* Ca1 Ge3 Zn4 (P4/mmm, No. 123): DFT-r2SCAN resistivity times mean free path along worst axis 37.1 ×10⁻¹⁶ Ω m²
* Os1 Ru1 Te4 (P2/m, No. 10), Mössbauer signal from 99Ru nuclei: DFT-r2SCAN isomer shift against Ru metal (Ru) -0.57 mm/s, quadrupole coupling (Ru) -0.29 mm/s, field gradient Vzz (Ru) -3.70 ×10²¹ V/m², field gradient's asymmetry (Ru) 0.82